First-principles data

## chalcopyrite-type CuPN2
DD-r2SCANH with spin-orbit coupling results
DD-r2SCANH minimum direct gap minus fundamental gap: 0.28 eV

## LuThO3F in R-3m
DD-r2SCANH with spin-orbit coupling results
DD-r2SCANH minimum direct gap minus fundamental gap: 0.09 eV

## Zr3TiO8 in P-43m
DD-r2SCANH with spin-orbit coupling results
DD-r2SCANH minimum direct gap minus fundamental gap: 0.00 eV

## tetragonal silver gallium sulfide
DD-r2SCANH with spin-orbit coupling results
DD-r2SCANH minimum direct gap minus fundamental gap: 0.00 eV